Computed values

AlAs2B in P-4m2, No. 115, (001) biaxial strain, ε = -0.75% by PBEsol+D3(BJ) → energy relative to the unstrained cell 1.148 meV/atom, mean in-plane stress, positive in tension -1.379 GPa
HgTe in F-43m, No. 216, uniaxial strain ε = -1% along [111] by Stillinger-Weber (force field) → energy relative to the unstrained cell 0.487 meV/atom, uniaxial stress, positive in tension -0.460 GPa
ScNiGa in P-62m, +3% uniaxial strain along [1-100] by PET-OMat-S (machine-learned potential) → energy relative to the unstrained cell 5.126 meV/atom, uniaxial stress, positive in tension 3.618 GPa
beta-cristobalite O2Si in I-42d, No. 122, (100) biaxial strain, ε = +4.5% by WC → energy relative to the unstrained cell 19.23 meV/atom, mean in-plane stress, positive in tension 4.629 GPa
Sc2O2S in P-3m1, -1.5% biaxial strain in the (0001) plane by r2SCAN → energy relative to the unstrained cell 5.713 meV/atom, mean in-plane stress, positive in tension -4.386 GPa
wurtzite BP in P6_3mc, No. 186, uniaxial strain ε = +1.6% along [11-20] by r2SCAN → energy relative to the unstrained cell 3.705 meV/atom, uniaxial stress, positive in tension 6.458 GPa
BeZnSeTe in Pmm2, +1.5% uniaxial strain along [001] by PBEsol → energy relative to the unstrained cell 0.883 meV/atom, uniaxial stress, positive in tension 0.970 GPa
Hf3S3Se2Te in P3m1, No. 156, (0001) biaxial strain, ε = +1.5% by r²SCAN+D3(BJ)-ATM → energy relative to the unstrained cell 4.968 meV/atom, mean in-plane stress, positive in tension 2.077 GPa
rock-salt GaN in Fm-3m, -0.75% biaxial strain in the (110) plane by r2SCAN → energy relative to the unstrained cell 1.910 meV/atom, mean in-plane stress, positive in tension -4.410 GPa
rock-salt NZr, (111) biaxial strain, ε = +1.5% by PET-OMat-S (machine-learned potential) → energy relative to the unstrained cell 6.344 meV/atom, mean in-plane stress, positive in tension 5.636 GPa
Ca2CdPSb in Cmc2_1, No. 36, uniaxial strain ε = -0.5% along [100] by PET-OMat-S+D3(BJ) (machine-learned potential) → energy relative to the unstrained cell 0.155 meV/atom, uniaxial stress, positive in tension -0.369 GPa
ScSe3Si in R-3, No. 148, (0001) plane strained biaxially by +4.5%, remaining dimensions unchanged by PET-MAD-S 1.6+D3(BJ) (machine-learned potential) → energy relative to the unstrained cell 37.37 meV/atom, mean in-plane stress, positive in tension 5.129 GPa
WMo3Se8 in P-6m2, -3% biaxial strain in the (0001) plane, other dimensions held by rev-vdW-DF2 → energy relative to the unstrained cell 27.81 meV/atom, mean in-plane stress, positive in tension -7.564 GPa
HfO8SrV2 in C2/m, No. 12, uniaxial strain ε = -0.75% along [001] by vdW-DF2 → energy relative to the unstrained cell 0.282 meV/atom, uniaxial stress, positive in tension -0.603 GPa
BaZnO2 in Cmcm, -1.5% biaxial strain in the (001) plane by r2SCAN → energy relative to the unstrained cell 5.359 meV/atom, mean in-plane stress, positive in tension -3.676 GPa
GeP4Pd2Si5 in P1, No. 1, uniaxial strain ε = -1.5% along [010] by PBEsol → energy relative to the unstrained cell 2.026 meV/atom, uniaxial stress, positive in tension -2.529 GPa